With PBEsol, we obtain for MgZnSSe (R3m) a conventional cell volume (hexagonal axes) of 268.6 Å³, a number of formula units Z of 3 and a volume per atom of 22.38 Å³.

Calculations on Ba2Bi3 (Pmmm) with PBE yield a conventional cell volume (Z = 1) of 204.1 Å³.

Calculations on MgLu3Y2 (P4/mmm) with HSE06 yield a conventional cell volume of 182.5 Å³ and a number of formula units Z of 1.

With HSE06, we obtain for Zr2AlC MAX phase a conventional cell volume of 138.0 Å³ and a number of formula units Z of 2.

With r2SCAN, we obtain for FeRu4Ga3 (I4/mmm) a conventional cell volume (Z = 2) of 213.0 Å³.

Calculations on InAl2BP4 (Imm2) with MACE-MPA-0 (machine-learned potential) yield a conventional cell volume of 314.1 Å³ and a number of atoms in the cell of 16.

With r2SCAN+D3(BJ)-ATM, we obtain for Mg3Y3RhPd2 (P-62m) a conventional cell volume (Z = 1) of 189.9 Å³.

Calculations on LiZnAl4Sb5 (I-4) with r2SCAN yield a conventional cell volume of 597.1 Å³ and a number of atoms in the cell of 22.

Calculations on CoNi7 (I4/mmm) with PET-OMat-S (machine-learned potential) yield a conventional cell volume of 172.4 Å³ and a number of formula units Z of 2.

Calculations on ZrSH2 (R3m) with r2SCAN yield a conventional cell volume (hexagonal axes) of 136.0 Å³ and a number of formula units Z of 3.

With r2SCAN, we obtain for Zr4Ga2S (C2/m) a conventional cell volume (Z = 2) of 273.0 Å³ and a volume per atom of 19.50 Å³.

Calculations on NbRuAl (P-6m2) with WC yield a conventional cell volume (Z = 1) of 46.05 Å³.

Calculations on Cs2CaCd2S4 (C2/m) with r2SCAN+D3(BJ) yield a conventional cell volume of 514.4 Å³ and a number of formula units Z of 2.

Calculations on Heusler LiAg2In with WC yield a conventional cell volume (16 atoms) of 276.6 Å³.

Calculations on MoSeTe (R3m) with PET-OMAD-S+D3(BJ) (machine-learned potential) yield a conventional cell volume (hexagonal axes) of 185.4 Å³ and a number of atoms in the cell of 9.

With SCAN+rVV10, we obtain for PuSn3 (Pm-3m) (remark: not the ground state) a conventional cell volume (Z = 1) of 98.31 Å³ and a volume per atom of 24.58 Å³.

With r2SCAN, we obtain for RbGaBiH (P3m1) a conventional cell volume of 111.3 Å³, a number of atoms in the cell of 4 and a volume per atom of 27.83 Å³.

With LDA, we obtain for Ag6Pd (R-3) a conventional cell volume (hexagonal axes, 21 atoms) of 331.5 Å³.

Calculations on HfSi3C2Ge2 (Cm) with MACE-MPA-0 (machine-learned potential) yield a conventional cell volume of 238.9 Å³, a number of atoms in the cell of 16 and a volume per atom of 14.93 Å³.

Calculations on CsCl-type LuAu with r2SCAN yield a conventional cell volume (2 atoms) of 43.07 Å³.

Calculations on Sr4GeTeI2 (P2/m) with HSE06 yield a conventional cell volume (Z = 1) of 313.2 Å³.

Calculations on Ga3Al2P2As3 (Imm2) with PBE yield a conventional cell volume of 450.0 Å³ and a number of atoms in the cell of 20.

With r2SCAN, we obtain for BiSbTeSe2 (R3m) a conventional cell volume (hexagonal axes) of 467.6 Å³ and a number of atoms in the cell of 15.

Calculations on Ti8FeRh3 (P4/mmm) with r2SCAN yield a conventional cell volume of 179.5 Å³ and a number of formula units Z of 1.